First-principles data

[r2SCAN+rVV10] Br4Cu3Rb (R32): net moment = 0.00 μB/formula unit
[DD-r2SCANH] Cl5CsNiRb (Imm2) (remark: another spin order may be lower): net moment = 1.00 μB/formula unit